DFT results

Compound; Symmetry; Method; Result
Ba3LaO4; C2/m, #12; MACE-MPA-0 (machine-learned potential); cell volume (16 atoms) 338.3 Å³
M'-type yttrium tantalate; -; r2SCAN; cell volume (12 atoms) 147.2 Å³